| compound | space group | functional | result |
|---|---|---|---|
| YCl2 | P63/mmc | DFT-PBEsol | cell volume (12 atoms) 315.6 Å³ |
| HHfITe | R3m, No. 160 | r2SCAN+D3(BJ) | cell volume (hexagonal axes, 12 atoms) 271.8 Å³; volume per atom 22.65 Å³ |
| PbSnSSe | Cm | DFT-PBEsol | cell volume (16 atoms) 409.5 Å³ |
| O₆Pb₂SnTi | P4/mmm, No. 123 | DFT (LDA) | cell volume (10 atoms) 124.8 Å³ |
| AsGa₂In₂P₃ | R3m, No. 160 | DFT-HSE06 | cell volume (hexagonal axes) 573.8 Å³; number of atoms in the cell 24; volume per atom 23.91 Å³ |
| CaMgO₅Zn₃ | Imm2, No. 44 | DFT-r2SCAN | cell volume 255.7 Å³; number of atoms in the cell 20 |
| O₆UZr₂ | C2/m, No. 12 | DFT-PBEsol | cell volume 251.7 Å³; number of formula units Z 2 |
| Al₂Ga₂PSb₃ | R3m, No. 160 | DFT-PBEsol | cell volume (hexagonal axes, 24 atoms) 640.9 Å³ |
| Ag₃BiSe₄ | Pmm2, No. 25 | DFT-r2SCAN | cell volume (8 atoms) 227.1 Å³; volume per atom 28.39 Å³ |
| Sc4SbTeSe2 | P2/m | DFT (LDA) | cell volume (8 atoms) 170.5 Å³; volume per atom 21.32 Å³ |
| defect chalcopyrite CdGa₂S₄ | I4̄, No. 82 | RPBE | cell volume 347.5 Å³; number of formula units Z 2 |
| Nb3Co4Ge4 | Immm | MACE-MPA-0 (machine-learned potential) | cell volume 310.8 Å³; number of atoms in the cell 22 |
| SnZn₂ | Fm3̄m, No. 225 | DFT-r2SCAN | cell volume 256.6 Å³; number of formula units Z 4 |
| AlB₄GaV₄ | Cmmm, No. 65 | DFT-PBEsol | cell volume 200.1 Å³; number of atoms in the cell 20; volume per atom 10.01 Å³ |
| AsClCu₂ | P3m1, No. 156 | PET-OMat-S (machine-learned potential) | cell volume (4 atoms) 70.69 Å³ |
| lonsdaleite (C) | - | DFT-r2SCAN | cell volume 22.68 Å³; number of atoms in the cell 4 |
| Cr₂La₂O₉RaTi | Cmmm, No. 65 | r2SCAN+U | cell volume 366.3 Å³; number of formula units Z 2; volume per atom 12.21 Å³ |
| Na₄SSe | P4/mmm, No. 123 | AM05 | cell volume (6 atoms) 150.4 Å³; volume per atom 25.07 Å³ |
| KMgN₂Sc | P4̄m2, No. 115 | DFT-PBEsol | cell volume 94.25 Å³; number of formula units Z 1 |
| Sn3SiO8 | C2/m | DFT-PBEsol | cell volume 263.3 Å³; number of atoms in the cell 24 |
| Br₃LiMg₃S₂ | P3m1, No. 156 | r2SCAN+rVV10 | cell volume 195.1 Å³; number of formula units Z 1 |
| tetragonal BaO₃Ti | - | DFT-r2SCAN | cell volume 64.95 Å³; number of atoms in the cell 5; volume per atom 12.99 Å³ |
| GeHf₂O₈Zr | Pmm2, No. 25 | MACE-MPA-0 (machine-learned potential) | cell volume 135.5 Å³; number of formula units Z 1 |
| O₄SiZn₂-IV | - | DFT-r2SCAN | cell volume 644.6 Å³; number of atoms in the cell 56 |
| ZrIBr | P31m | DFT-r2SCAN | cell volume (9 atoms) 281.7 Å³ |
| Magnéli phase O₁₅Ti₈ | - | DFT-r2SCAN | cell volume (Z = 2) 483.9 Å³ |
| C₁₆K₈Na₇Ru | Pm, No. 6 | DFT-r2SCAN | cell volume (32 atoms) 591.7 Å³ |
| Au₂InPd | P4/mmm, No. 123 | DFT-HSE06 | cell volume 69.95 Å³; number of formula units Z 1; volume per atom 17.49 Å³ |
| GaNTiV | P3̄m1, No. 164 | DFT-r2SCAN | cell volume 97.60 Å³; number of atoms in the cell 8 |
| BaO₆Ru₂Sr | I4/mmm, No. 139 | DFT-r2SCAN | cell volume (40 atoms) 503.2 Å³ |
| CdS₂Se₂Zn₃ | R3m, No. 160 | DFT-HSE06 | cell volume (hexagonal axes) 548.6 Å³; number of formula units Z 3 |
| ε-FeSi | P2₁3, No. 198 | WC | cell volume 85.90 Å³; number of formula units Z 4; volume per atom 10.74 Å³ |